{"compound": "orthorhombic AgRhRu2", "space_group": "Pmmm, #47", "method": "PET-OMAD-S (machine-learned potential)", "unit cell volume (Z = 1) [Å³]": 56.87, "volume per atom [Å³]": 14.22}